Simulation summary

compound; space group; system; theory; remark; result
Ba2W3O10; C2/m, #12; -; r²SCAN+U shifted to the HSE06 gap; -; "calculated onset above band gap 0.16 eV; onset of direct absorption at 10 per μm 3.04 eV; direct absorption at 589 nm 4.2 per μm; efficiency of an ideal solar cell 0.5 μm thick by direct absorption 26.1 %"
TaMnAl; Imma, #74; -; DFT-r2SCAN; -; bulk modulus 149 GPa
KTl2Br3; C2/m, #12; point defect Te_Br (site 2 of 2), on 1 of 15 sublattice sites; N12-SX; -; "calculated widest gap near the Fermi level 2.144 eV; calculated gap between filled and empty levels 1.156 eV; net spin moment of the cell 1 μB; largest spin moment on one atom 0.446 μB"
CrPS4; C2/m, #12; -; r²SCAN+rVV10, by a search for non-collinear orders; -; net moment with spins free to turn 0.00 μB per formula unit
Rb4NaIn2TaSe8; P4_2/nmc, #137; -; r²SCAN+rVV10; -; magnetic moment 0.0 μB per atom
Zn2HgAsI3; Pm; +2.4% biaxial strain in the (010) plane; DFT (LDA); without LO-TO splitting; highest zone-center phonon 265 cm⁻¹
LaBiAl2O6; R3, #146; +2% equibiaxial strain in (0001); DFT-r2SCAN; -; "lattice constant a 5.479 Å; lattice constant c 13.05 Å; density 7.312 g/cm³; mean distance to the nearest neighbour 2.019 Å; shortest distance from Al to its first shell of neighbours 1.896 Å; longest distance from Al to its first shell of neighbours 1.975 Å"
Ag3AuSe2; R32; -; r²SCAN with spin–orbit coupling; -; "valence spin splitting 170 meV; conduction spin splitting 22 meV; conduction spin splitting coefficient α 0.36 eV Å"